Simulation summary

When Ba2CaAu4Ge3 (P-4m2, No. 115) is calculated with r2SCAN meta-GGA, the density of states at the Fermi level with spin-orbit coupling is 0.42 per eV per atom.

When CoPt3 (P63/mmc) is calculated with r2SCAN meta-GGA, the density of states at the Fermi level with spin-orbit coupling is 1.10 per eV per atom and the cohesive energy Ec including the spin-orbit interaction is 5.06 eV atom⁻¹.